Simulation summary

DFT-r2SCAN run on RbLiSnF6(11-20) slab in P312, 10.8 Å thick film finished: surface formation energy = 0.76 J/m^2
DFT-r2SCAN run on V4WRh5 in Pmmm finished: magnitude of the V spin magnetic moment with spin-orbit coupling = 0.57 Bohr magnetons